NaB3O5 (space group Pc) was studied in GGA-PBE, where its conventional cell volume equals 191.3 Å³, its number of formula units Z equals 2 and its volume per atom equals 10.63 Å³.

Ga4NAs3 (space group No. 38) was studied in PBEsol+D3(BJ), where its unit cell volume (16 atoms) equals 309.3 Å³ and its volume per atom equals 19.33 Å³.

Within GFN1-xTB (tight binding), W7Mo (space group No. 115) is found to have a conventional cell volume (8 atoms) of 142.4 Å³ and a volume per atom of 17.80 Å³.

Within PET-MAD-S 1.6 (machine-learned potential), platinum (space group No. 194) is found to have a conventional cell volume of 61.85 Å³ and a number of atoms in the cell of 4.

Within PBE+D3(BJ), SnSSe (space group P-3m1) is found to have a cell volume V of 138.1 Å³ and a number of atoms in the cell of 6.

Within r²SCAN, ZrTaFeAl3 (space group No. 160) is found to have a unit cell volume (hexagonal axes) of 286.6 Å³ and a number of atoms in the cell of 18.

Co2PdNi2 (space group No. 166) was studied in EAM (force field), where its cell volume (hexagonal axes, Z = 3) equals 179.7 Å³ and its volume per atom equals 11.98 Å³.

aluminium orthoborate (space group No. 182) was studied in HSE06, where its cell volume V (Z = 2) equals 80.50 Å³.

Within r²SCAN, Hg7Cd4 (space group No. 187) is found to have a volume of the conventional unit cell of 268.8 Å³ and a number of atoms in the cell of 11.

Within r²SCAN, GaAlNAs (space group No. 156) is found to have a cell volume V of 66.12 Å³ and a number of formula units Z of 1.

Within HSE06, K2Li2HfSe4 (space group C2/m) is found to have a cell volume of 438.4 Å³ and a number of atoms in the cell of 18.

Within r²SCAN, Ru3IrZnGa3 (space group No. 166) is found to have a unit cell volume (hexagonal axes) of 324.5 Å³ and a number of formula units Z of 3.